Simulation summary

WC run on intermetallic Hf4Nb4Ni3Pd [I4mm] (remark: doubtful: it includes the strain energy of another functional's geometry) finished: E_mix (ref. HfNbPd and HfNbNi, both P4/nmm) = 9.971 meV per atom